HfCoGe (Pnma, orthorhombic) / r²SCAN / 5d orbital population per Hf atom (occupied states): 3.1 / band center ε_5d − E_F of occupied Hf states: -2.73 eV / 3d orbital population per Co atom (occupied states): 7.9 / band center ε_3d − E_F of occupied Co states: -2.03 eV / 4s orbital population per Ge atom (occupied states): 1.3 / band center ε_4s − E_F of occupied Ge states: -9.70 eV
LiInMn2Sn2 (Imma, orthorhombic) / BEEF-vdW / near-Fermi-level density of states (DOS, window half-width ≈ 0.4 eV): 0.602 states/eV per atom / largest atomic spin magnetic moment: 3.438 μB
CoPt2Al4 (R-3m, rhombohedral) / PBEsol / lowest zone-center optical phonon frequency (negative if imaginary): 80.64 cm⁻¹
K2Sc2SnS6 (C2/m, monoclinic), at T = 300 K / r²SCAN+rVV10 / cubic anharmonic force as a percentage of the harmonic force at classical thermal displacements: 20 / four-phonon scattering as a percentage of all scattering of heat-carrying phonons: 5 / percentage of lattice thermal conductivity from wave-like tunnelling: 9
TiP4O12 (C2/c, monoclinic) / r²SCAN / ΔE_hull: 23 meV per atom / cohesive energy E_c: 5.51 eV/atom / mass density: 2.82 g/cc
BeCu2SiS4 (Amm2) / PET-MAD-S 1.6 (machine-learned potential) / mean atomic volume: 16.7 Å3/atom
CrIrF6 (R-3, rhombohedral) / r²SCAN+U / 3d orbital population per Cr atom (occupied states): 3.9 / occupied Cr 3d band center relative to the valence band maximum: -3.36 eV / 5d orbital population per Ir atom (occupied states): 6.9 / occupied Ir 5d band center relative to the valence band maximum: -1.90 eV / 2p orbital population per F atom (occupied states): 5.6 / occupied F 2p band center relative to the valence band maximum: -5.42 eV
La8P3OS4 (R-3m, rhombohedral) / r²SCAN+rVV10 / average QTAIM atomic volume of La: 22.4 Å^3 / average QTAIM atomic volume of P: 30.2 Å^3 / average QTAIM atomic volume of O: 17.6 Å^3 / average QTAIM atomic volume of S: 28.5 Å^3
Ir3Si (I4/mcm, tetragonal) / r²SCAN / N(E_F) with SOC: 0.58 per eV per atom / cohesive energy including spin-orbit coupling: 6.33 eV/atom
Cu3BrF4 (C2/c, monoclinic) / r²SCAN / saturation magnetization: 0.21 T / spin polarization ratio at the Fermi level: -100 %
LaEu2Pt3Pb3 (Amm2, orthorhombic) / r²SCAN / shortest Pt–Pb bond length: 2.89 angstrom / shortest La–Pt bond length: 3.08 angstrom / shortest Eu–Pt bond length: 3.17 angstrom
Sc5Se4S (I4/m, tetragonal), Cl(Se), 1 out of 12 / LDA / near-Fermi-level density of states (DOS, window half-width ≈ 0.4 eV): 0.568 states/eV per atom
C8H6N3NaO2 (C2/c, monoclinic) / r²SCAN+rVV10 / second-order elastic constant C11: 40.8 GPa / second-order elastic constant C12: 10.0 GPa / second-order elastic constant C13: 11.2 GPa / second-order elastic constant C22: 26.3 GPa / second-order elastic constant C23: 17.6 GPa / second-order elastic constant C33: 19.0 GPa
LaCu2Sn3 (P6/mmm) / MACE-MPA-0 (machine-learned potential) (remark: without LO-TO splitting) / highest optical phonon frequency at Γ: 176 cm⁻¹
BaMg2Sb2(10-11) covered by CaO(100), fit 2 / r²SCAN+rVV10 with HSE06 band edges / valence-band offset (CaO minus BaMg2Sb2): -2.57 eV / conduction-band offset (CaO minus BaMg2Sb2): 1.57 eV
CaYAg4 (Cmmm, orthorhombic) / r²SCAN / ΔE_f: -0.26 eV/atom
Cu2CdGeS4(110) covered by MgSiN2(100) / r²SCAN+rVV10 with HSE06 band edges / valence-band offset (MgSiN2 minus Cu2CdGeS4): -1.51 eV / conduction-band offset (MgSiN2 minus Cu2CdGeS4): 2.38 eV
TbGaTeO6 (P312, trigonal) / HSE06 (remark: 4f levels left out) / calculated band gap: 5.19 eV
RbTbS2(0001) deposited on BAs(111)B / r²SCAN+rVV10 / W_sep: 0.519 J/m^2 / shortest film–substrate distance: 3.51 angstrom
Nb4CoGe (P4/mcc) / isotropic Eliashberg theory in r²SCAN / superconducting critical temperature T_c (isotropic Migdal–Eliashberg, r2SCAN, with any spin–orbit coupling correction): 3.6 K
CdZnTe2 (P-4m2, tetragonal) / HSE06 / calculated band gap: 1.75 eV
Sc5Si3 (P6_3/mcm, hexagonal) / r²SCAN / r2SCAN work of adhesion to Cu(001): 2.45 J/m^2 / interface energy γ_int with the (001) face of copper from r²SCAN: 0.71 J/m^2 / adhesion-to-cohesion ratio for contact with copper (001) at the r²SCAN level: 0.70
PrEr3S6 (P2_1/m, monoclinic) / r²SCAN / rms displacement of S along the a axis at 298 K: 0.085 angstrom / RMS atomic displacement (S, b axis, 298 K): 0.085 angstrom / rms displacement of S along c at 298 K: 0.084 angstrom
LaIr2Zn2B (P4/mmm) / r²SCAN / shortest Ir–B bond length: 2.07 angstrom / distance between nearest zinc atoms: 2.53 angstrom / shortest La–B bond length: 2.87 angstrom